Calculations on Mg₃HfZr₃ in P6₃/m, No. 176 with r2SCAN meta-GGA yield an interband ε_2 averaged over 800–2500 nm of 46.
Calculations on ScAu₂Ga in P6₃/mmc, No. 194 with r2SCAN meta-GGA yield an interband ε_2 averaged over 800–2500 nm of 31.
With r2SCAN meta-GGA, we obtain for Pt12Ga3Sn in P4/mmm an interband ε_2 averaged over 800–2500 nm of 25.
With r2SCAN meta-GGA, we obtain for ZrNiGa2 in Cmcm an interband ε_2 averaged over 800–2500 nm of 26.